{"compound": "Fm3̄m LaP(100) with a P6₃/mmc Co(0001) overlayer", "method": "r2SCAN+rVV10", "remark": "this method failed a lab check: work of separation", "work of separation W_sep [J/m²]": 2.18}
{"compound": "cubic GaIrRuCr", "space_group": "F4̄3m", "system": "(110) facet, 10.5 Å film", "method": "PBEsol", "remark": "not the ground state", "density of states within about 0.2 eV of the Fermi energy [states/eV per atom]": 1.008, "degree of spin polarisation around E_F [%]": 49.30, "maximum spin magnetic moment on a single atom [μB]": 2.171}